Calculated properties

r2SCAN+rVV10 shifted to the HSE06 gap run on C7H3AgN2O6 (P21/c) finished: refractive index along the b axis at 589 nm = 1.86, refractive index at 589 nm in a direction 31° from the a axis = 2.01, principal refractive index at 589 nm (axis inclined 36° to c) = 2.18